Formula  Space group  Functional  Result
MgHfIrIn  F-43m  HSE06 hybrid DFT  unit-cell volume 289.6 Å³; number of atoms in the cell 16
InGaC<sub>3</sub>N<sub>6</sub>  R3c  DFT (PBEsol)  unit cell volume (hexagonal axes) 840.4 Å³; number of formula units Z 6; volume per atom 12.73 Å³
As<sub>2</sub>Se<sub>3</sub>  C2/m  rev-vdW-DF2  unit-cell volume 481.9 Å³; number of formula units Z 4
Co21Os2B6  Fm-3m  r2SCAN meta-GGA  cell volume V (Z = 4) 1123 Å³; volume per atom 9.680 Å³
ScMgB  P-3m1  r2SCAN meta-GGA  unit cell volume 100.1 Å³; number of atoms in the cell 6
TaNiSi  Pnma  r2SCAN+SOC  unit-cell volume 158.8 Å³; number of formula units Z 4; volume per atom 13.24 Å³
Al<sub>3</sub>In<sub>5</sub>N<sub>4</sub>P<sub>4</sub>  Cm  SevenNet-l3i5 (machine-learned potential)  volume of the unit cell 593.8 Å³; number of atoms in the cell 32
Bi<sub>4</sub>TeSe<sub>3</sub>S<sub>2</sub>  Cm  r2SCAN+D3(BJ)  unit cell volume (20 atoms) 580.2 Å³; volume per atom 29.01 Å³